Crystal	Space group	Method	Remark	Computed band gap [eV]
cubic ZrO	-	HSE06	-	0.00
manganese tin oxide (Mn<sub>3</sub>SnO<sub>8</sub>)	P2, no. 3	HSE06	-	2.22
cesium potassium cadmium chloride (CsK<sub>2</sub>CdCl<sub>5</sub>)	Immm, no. 71	HSE06	-	5.10
Sn<sub>2</sub>BiSbTe<sub>5</sub>	Cmc2<sub>1</sub>, no. 36	r2SCAN	doubtful: the gap is so narrow that the bands may be crossed or inverted	0.03